Calculated properties

Task: estimate the DFT (r2SCAN) result for Mg5AuZn4 (P4/mmm).
Answer: imaginary part of the dielectric constant due to interband transitions at 0.5 eV 90, imaginary part of the dielectric constant due to interband transitions at 0.75 eV 97, imaginary part of the dielectric constant due to interband transitions at 1 eV 63, imaginary part of the dielectric constant due to interband transitions at 1.25 eV 40, imaginary part of the dielectric constant due to interband transitions at 1.5 eV 24 and imaginary part of the dielectric constant due to interband transitions at 2 eV 8.6

Task: estimate the r²SCAN+rVV10 result for Ag1 N1 Sr3 (Pm$\bar{3}$m).
Answer: imaginary part of the dielectric constant due to interband transitions at 3 eV 9.3 and imaginary part of the dielectric constant due to interband transitions at 5 eV 3.1

Task: estimate the DFT (r2SCAN) result for In1 Nb1 Ta4 (C2/m).
Answer: imaginary part of the dielectric constant due to interband transitions at 0.5 eV 79, imaginary part of the dielectric constant due to interband transitions at 0.75 eV 56, imaginary part of the dielectric constant due to interband transitions at 1 eV 46, imaginary part of the dielectric constant due to interband transitions at 1.25 eV 38, imaginary part of the dielectric constant due to interband transitions at 1.5 eV 34 and imaginary part of the dielectric constant due to interband transitions at 2 eV 25

Task: estimate the DFT (r2SCAN) result for MgPtGe2 (Cmcm).
Answer: imaginary part of the dielectric constant due to interband transitions at 0.5 eV 36, imaginary part of the dielectric constant due to interband transitions at 0.75 eV 48, imaginary part of the dielectric constant due to interband transitions at 1 eV 38, imaginary part of the dielectric constant due to interband transitions at 1.25 eV 34, imaginary part of the dielectric constant due to interband transitions at 1.5 eV 30 and imaginary part of the dielectric constant due to interband transitions at 2 eV 21

Task: estimate the DFT (r2SCAN) result for Ag7 Mg2 Zn2 (Imm2).
Answer: imaginary part of the dielectric constant due to interband transitions at 3 eV 5.1 and imaginary part of the dielectric constant due to interband transitions at 5 eV 3.3

Task: estimate the DFT (r2SCAN) result for Ca3PdIn3Sn2 (P-62m).
Answer: imaginary part of the dielectric constant due to interband transitions at 0.5 eV 24, imaginary part of the dielectric constant due to interband transitions at 0.75 eV 19, imaginary part of the dielectric constant due to interband transitions at 1 eV 29, imaginary part of the dielectric constant due to interband transitions at 1.25 eV 36, imaginary part of the dielectric constant due to interband transitions at 1.5 eV 27 and imaginary part of the dielectric constant due to interband transitions at 2 eV 25

Q: What does DFT (r2SCAN) give for Nb1 Ru2 Sc1 (Fm$\bar{3}$m)?
A: The imaginary part of the dielectric constant due to interband transitions at 3 eV is 24 and the imaginary part of the dielectric constant due to interband transitions at 5 eV is 14.

Task: estimate the DFT (r2SCAN) result for Ba1 Cu2 Ni3 (P6/mmm).
Answer: imaginary part of the dielectric constant due to interband transitions at 3 eV 13 and imaginary part of the dielectric constant due to interband transitions at 5 eV 5.4

Task: estimate the r²SCAN+rVV10 result for Ge3 Te4 (C2/m).
Answer: imaginary part of the dielectric constant due to interband transitions at 0.5 eV 34, imaginary part of the dielectric constant due to interband transitions at 0.75 eV 26, imaginary part of the dielectric constant due to interband transitions at 1 eV 15, imaginary part of the dielectric constant due to interband transitions at 1.25 eV 15, imaginary part of the dielectric constant due to interband transitions at 1.5 eV 19 and imaginary part of the dielectric constant due to interband transitions at 2 eV 21

Task: estimate the DFT (r2SCAN) result for Al1 Ba3 In1 Sn2 (Imm2).
Answer: imaginary part of the dielectric constant due to interband transitions at 3 eV 11 and imaginary part of the dielectric constant due to interband transitions at 5 eV 5.1

Task: estimate the DFT (r2SCAN) result for Al1 Ba2 Zn3 (Fmmm).
Answer: imaginary part of the dielectric constant due to interband transitions at 3 eV 6.1 and imaginary part of the dielectric constant due to interband transitions at 5 eV 5.1

Task: estimate the DFT (r2SCAN) result for TaB2 (I41/amd).
Answer: imaginary part of the dielectric constant due to interband transitions at 0.5 eV 68, imaginary part of the dielectric constant due to interband transitions at 0.75 eV 51, imaginary part of the dielectric constant due to interband transitions at 1 eV 41, imaginary part of the dielectric constant due to interband transitions at 1.25 eV 35, imaginary part of the dielectric constant due to interband transitions at 1.5 eV 28 and imaginary part of the dielectric constant due to interband transitions at 2 eV 17